Simulation summary

Compound & Space group & Functional & Saturation magnetic polarisation Js [T] \\
\hline
La6CrGe2Se14 & P1 & r2SCAN+rVV10 & 0.077 \\